Calculated properties

SevenNet-0 (machine-learned potential) run on BaSrTi₂O₆ [Fm-3m] finished: cell volume V = 508.5 Å³, number of atoms in the cell = 40